Simulation summary

We ran r²SCAN+rVV10 on PuTe$_3$ [Cmcm, no. 63] and found that its mean Bader basin volume (Pu) is 21.7 Å³ and its mean Bader basin volume (Te) is 33.4 Å³.